First-principles data

* non-crystalline Zr18.3Ti15O66.7: r2SCAN+rVV10 (remark: a learned potential made the glass) harmonic heat capacity (100 K) 0.194 J/(g K), harmonic heat capacity (150 K) 0.314 J/(g K), harmonic heat capacity (200 K) 0.410 J/(g K), harmonic heat capacity (250 K) 0.482 J/(g K), harmonic heat capacity (300 K) 0.534 J/(g K), harmonic heat capacity (400 K) 0.601 J/(g K)
* non-crystalline Si–Zn–La–O (21.8 at.% Si, 10.2 at.% Zn, 5.6 at.% La and 62.3 at.% O): r2SCAN+rVV10 (remark: a learned potential made the glass) harmonic heat capacity (100 K) 0.231 J/(g K), harmonic heat capacity (150 K) 0.337 J/(g K), harmonic heat capacity (200 K) 0.421 J/(g K), harmonic heat capacity (250 K) 0.489 J/(g K), harmonic heat capacity (300 K) 0.544 J/(g K), harmonic heat capacity (400 K) 0.625 J/(g K)
* non-crystalline GeSeS (atomic ratio Ge:Se:S = 39:53:8): r2SCAN+rVV10 (remark: a learned potential made the glass) harmonic heat capacity (100 K) 0.226 J/(g K), harmonic heat capacity (150 K) 0.275 J/(g K), harmonic heat capacity (200 K) 0.300 J/(g K), harmonic heat capacity (250 K) 0.314 J/(g K), harmonic heat capacity (300 K) 0.322 J/(g K), harmonic heat capacity (400 K) 0.331 J/(g K)
* a-FeCoBC (atomic ratio Fe:Co:B:C = 57:21:17:5): r²SCAN (remark: a learned potential made the glass) harmonic heat capacity (100 K) 0.236 J/(g K), harmonic heat capacity (150 K) 0.333 J/(g K), harmonic heat capacity (200 K) 0.393 J/(g K), harmonic heat capacity (250 K) 0.431 J/(g K), harmonic heat capacity (300 K) 0.457 J/(g K), harmonic heat capacity (400 K) 0.487 J/(g K)
* non-crystalline Si–Ta–Hf–O (16.2 at.% Si, 9.8 at.% Ta, 5.7 at.% Hf and 68.3 at.% O): r2SCAN+rVV10 (remark: a learned potential made the glass) harmonic heat capacity (100 K) 0.159 J/(g K), harmonic heat capacity (150 K) 0.234 J/(g K), harmonic heat capacity (200 K) 0.295 J/(g K), harmonic heat capacity (250 K) 0.344 J/(g K), harmonic heat capacity (300 K) 0.383 J/(g K), harmonic heat capacity (400 K) 0.440 J/(g K)
* amorphous Co53Fe27Hf14Si6: r²SCAN (remark: a learned potential made the glass) harmonic heat capacity (100 K) 0.193 J/(g K), harmonic heat capacity (150 K) 0.255 J/(g K), harmonic heat capacity (200 K) 0.287 J/(g K), harmonic heat capacity (250 K) 0.304 J/(g K), harmonic heat capacity (300 K) 0.315 J/(g K), harmonic heat capacity (400 K) 0.326 J/(g K)
* non-crystalline Zr26.3Ti7O66.7: r2SCAN+rVV10 (remark: a learned potential made the glass) harmonic heat capacity (500 K) 0.584 J/(g K), harmonic heat capacity (600 K) 0.604 J/(g K)
* non-crystalline InGeS (atomic ratio In:Ge:S = 10:5:85): r2SCAN+rVV10 (remark: a learned potential made the glass) harmonic heat capacity (100 K) 0.314 J/(g K), harmonic heat capacity (150 K) 0.404 J/(g K), harmonic heat capacity (200 K) 0.461 J/(g K), harmonic heat capacity (250 K) 0.497 J/(g K), harmonic heat capacity (300 K) 0.521 J/(g K), harmonic heat capacity (400 K) 0.547 J/(g K)